DFT results

With DFT (r2SCAN), we obtain for Sr11Ir4O24 (space group #88) (calculated at 300 K) a frequency below which phonons contribute 50% of κL of 30 cm^-1 and a frequency below which phonons contribute 90% of κL of 134 cm^-1.
Calculations on a neutral C vacancy in V3GeC2 (space group P63/mmc) with DFT (r2SCAN) yield a change in net magnetic moment per vacancy of 0.71 μ_B.
Calculations on CsIn4Cl5 (space group #87) with DFT (PBEsol) yield a wavenumber of the lowest-lying optical phonon at the Brillouin zone centre (negative if imaginary) of -43.70 cm^-1, a mean clamped-ion dielectric constant of 4.701 and an isotropically averaged refractive index n(λ → ∞) of 2.168.
Calculations on Bi2NiZrO6 (space group #14) with r²SCAN+U yield an average Bader volume per Bi atom of 17.0 Å³, an average Bader volume per Ni atom of 9.1 Å³, an average Bader volume per Zr atom of 9.9 Å³ and an average Bader volume per O atom of 12.7 Å³.